Computed values

Compound  Space group  Theory  Result
Cu2FeGeSe4  Pmn21  hybrid DFT (HSE06)  calculated least direct gap 1.33 eV
K3Na3(BO3)2  R-3c  r2SCAN0  calculated least direct gap 4.94 eV; density 2.49 g/cm³; energy above competing phases 65 meV/atom